According to r2SCAN meta-GGA, Ba6 Cl2 Eu1 F12 (P-6, no. 174) has a depth of the opposite-spin VBM below the overall VBM of 5.46 eV and an onset of opposite-spin states above the bottom of the conduction band of 0.06 eV.

At the r2SCAN meta-GGA level, InVO4 (P3121) shows a magnetization M of 0.00 μ_B/atom.

At the r²SCAN+U level, Cu3 Ge5 K2 O14 (P-1, no. 2) shows a density of 4.37 g/cc and an energy relative to competing phases of 16 meV atom⁻¹.

According to r2SCAN meta-GGA, Pt9Ga2Sb (P4/mmm) has a V/N of 15.5 Å3/atom.

At the r²SCAN+rVV10 with HSE06 band edges level, the point defect V_Cd in ordered Mg0.25Cd0.5Zn0.25Se (I-4, no. 82) (crystallographic site 2c, frac. coords. [0, 0.5, 0.25]) shows an emission linewidth at 300 K for electron capture by the -1 charge state of 0.38 eV.

According to r²SCAN+U, Fe4 Mn3 O24 V6 (P-1, no. 2) has a shear modulus μ of 43.6 GPa, an E-modulus of 114 GPa, a negative ratio of transverse to axial strain of 0.31, a density of 3.80 g/cc, a bulk modulus of 97.5 GPa and a universal anisotropy index A^U of 0.26.

According to r²SCAN+rVV10, glassy 97.4SiO2–2.6P2O5 (mol%) (remark: a learned potential made the glass) has a density of 2.24 g/cc.

At the r2SCAN meta-GGA level, Sc7In3 (Immm) shows an orbital-resolved DOS at E_F for Sc 3d (eV⁻¹ per Sc atom) of 0.69, an orbital-resolved DOS at E_F for In 5s (eV⁻¹ per In atom) of 0.004 and an orbital-resolved DOS at E_F for In 5p (eV⁻¹ per In atom) of 0.15.